DFT results

Q: What does r2SCAN give for Al2Ca3N4 [No. 15]?
A: The wavenumber ν̃ of the most intense IR line is 511 1/cm, the absolute infrared intensity of the most intense band is 1265 km/mol, the total integrated IR intensity is 9467 km/mol and the highest infrared-active longitudinal optical mode frequency is 791 1/cm.

Q: What does r²SCAN+rVV10 and r²SCAN give for zero-dimensional perovskite Cs4PbBr6 [R-3c]?
A: The wavenumber ν̃ of the most intense IR line is 92 1/cm, the absolute infrared intensity of the most intense band is 249 km/mol, the total integrated IR intensity is 739 km/mol and the highest infrared-active longitudinal optical mode frequency is 131 1/cm.

Task: estimate the r²SCAN+rVV10 and r²SCAN result for InSe3 [P1].
Answer: wavenumber ν̃ of the most intense IR line 159 1/cm, absolute infrared intensity of the most intense band 84.5 km/mol, total integrated IR intensity 513 km/mol and highest infrared-active longitudinal optical mode frequency 263 1/cm

Task: estimate the r2SCAN result for distorted perovskite calcium hafnium sulfide.
Answer: wavenumber ν̃ of the most intense IR line 124 1/cm, absolute infrared intensity of the most intense band 479 km/mol, total integrated IR intensity 4250 km/mol and highest infrared-active longitudinal optical mode frequency 387 1/cm

Q: What does r²SCAN and HSE06 give for PdCaF5 [No. 15]?
A: The wavenumber ν̃ of the most intense IR line is 568 1/cm, the absolute infrared intensity of the most intense band is 654 km/mol, the total integrated IR intensity is 2147 km/mol and the highest infrared-active longitudinal optical mode frequency is 679 1/cm.

Task: estimate the r²SCAN+rVV10 and r²SCAN result for Al2BaTe2Se2 [No. 66].
Answer: wavenumber ν̃ of the most intense IR line 302 1/cm, absolute infrared intensity of the most intense band 511 km/mol, total integrated IR intensity 1925 km/mol and highest infrared-active longitudinal optical mode frequency 381 1/cm

Task: estimate the r2SCAN result for LiClO4·H2O [No. 15].
Answer: wavenumber ν̃ of the most intense IR line 3679 1/cm, absolute infrared intensity of the most intense band 556 km/mol, total integrated IR intensity 4887 km/mol and highest infrared-active longitudinal optical mode frequency 3706 1/cm

Q: What does r2SCAN give for KMgN2H3 [No. 62]?
A: The wavenumber ν̃ of the most intense IR line is 497 1/cm, the absolute infrared intensity of the most intense band is 477 km/mol, the total integrated IR intensity is 2075 km/mol and the highest infrared-active longitudinal optical mode frequency is 3511 1/cm.